{"compound": "LaB2C2", "space_group": "I4/mcm", "method": "r²SCAN", "field gradient Vzz (La) [×10²¹ V/m²]": -6.79, "field gradient's asymmetry (La)": 0.00, "quadrupole coupling size (La) [MHz]": 33.8, "highest NQR line (La) [MHz]": 7.25, "field gradient Vzz (B) [×10²¹ V/m²]": 1.50, "field gradient's asymmetry (B)": 0.24}
{"compound": "BaCaSnSb₂", "space_group": "Cmc2₁", "method": "r2SCAN+rVV10", "field gradient Vzz (Ba) [×10²¹ V/m²]": 3.30, "field gradient's asymmetry (Ba)": 0.56, "quadrupole coupling size (Ba) [MHz]": 18.8, "highest NQR line (Ba) [MHz]": 9.89, "field gradient Vzz (Ca) [×10²¹ V/m²]": -1.47, "field gradient's asymmetry (Ca)": 0.65}
{"compound": "Ag₃Zn₇Ga", "space_group": "P3m1", "method": "r²SCAN", "field gradient Vzz (Ag) [×10²¹ V/m²]": 5.82, "field gradient's asymmetry (Ag)": 0.68, "field gradient Vzz (Ga) [×10²¹ V/m²]": -3.44, "field gradient's asymmetry (Ga)": 0.00, "quadrupole coupling size (Ga) [MHz]": 14.2, "highest NQR line (Ga) [MHz]": 7.11}
{"compound": "MgHfCuIn", "space_group": "P4mm", "method": "r²SCAN", "field gradient Vzz (Mg) [×10²¹ V/m²]": -0.11, "field gradient's asymmetry (Mg)": 0.00, "quadrupole coupling size (Mg) [MHz]": 0.530, "highest NQR line (Mg) [MHz]": 0.159, "field gradient Vzz (Hf) [×10²¹ V/m²]": 10.2, "field gradient's asymmetry (Hf)": 0.00}
{"compound": "Ba₂Al₂O₅", "space_group": "Imma", "method": "r²SCAN", "field gradient Vzz (Ba) [×10²¹ V/m²]": 13.9, "field gradient's asymmetry (Ba)": 0.18, "quadrupole coupling size (Ba) [MHz]": 79.2, "highest NQR line (Ba) [MHz]": 39.8}
{"compound": "K₂Be₅As₄", "space_group": "Cmcm", "method": "r²SCAN", "field gradient Vzz (K) [×10²¹ V/m²]": 2.46, "field gradient's asymmetry (K)": 0.24, "quadrupole coupling size (K) [MHz]": 3.58, "highest NQR line (K) [MHz]": 1.81}
{"compound": "Ca₃Co₄Sn₄", "space_group": "I4̄3m", "method": "r²SCAN", "field gradient Vzz (Ca) [×10²¹ V/m²]": -4.50, "field gradient's asymmetry (Ca)": 0.00, "quadrupole coupling size (Ca) [MHz]": 4.44, "highest NQR line (Ca) [MHz]": 0.951, "field gradient Vzz (Co) [×10²¹ V/m²]": -0.70, "field gradient's asymmetry (Co)": 0.00}
{"compound": "CsLiPbCl₄", "space_group": "P2₁/m", "method": "r2SCAN+rVV10", "field gradient Vzz (Cs) [×10²¹ V/m²]": -5.33, "field gradient's asymmetry (Cs)": 0.83, "quadrupole coupling size (Cs) [MHz]": 0.442, "highest NQR line (Cs) [MHz]": 0.088, "field gradient Vzz (Li) [×10²¹ V/m²]": -0.047, "field gradient's asymmetry (Li)": 0.49}